Calculated properties

r²SCAN+rVV10 run on C15H12Br2N2O3 (Cc, #9) finished: minimum C–Br interatomic distance = 1.89 Å
PBEsol+DMFT run on Ag2 Co1 S4 Sn1 (I-4, #82) finished: largest paramagnetic-state d-shell local moment at long times = 2.681 Bohr magnetons, maximum equal-time d-shell moment = 2.761 Bohr magnetons